Computed values

KZrF5 (space group Immm) by DD-r²SCANH -> theoretical smallest direct gap 12.84 eV
CdSe (space group Fm-3m) by HSE06 -> theoretical smallest direct gap 1.791 eV; vs observed: CdSe (wurtzite, P63mc): band gap = 1.73 eV (at Γ)
Ag2Ga2SSe3 (space group C2), +0.8% biaxial strain in the (001) plane by DD-r²SCANH -> theoretical smallest direct gap 1.767 eV
BaSeI (space group Immm) by HSE06 -> theoretical smallest direct gap 3.161 eV
PbMg2Cl6 (space group P-31m), +3.38% shear strain between [1-100] and [11-20] by WC -> theoretical smallest direct gap 4.102 eV
Rb2Sn2AsBi (space group P3m1) by TPSSh -> theoretical smallest direct gap 0.509 eV
Li2CdTe2 (space group P21/m), at 1 GPa by HSE06 -> theoretical smallest direct gap 1.534 eV
2H-WSe2 (space group P63/mmc), +2.25% biaxial strain in the (0001) plane, other dimensions held by LDA -> theoretical smallest direct gap 1.242 eV; vs observed: unstrained WSe2 (2H, P63/mmc): smallest direct gap = 1.73 eV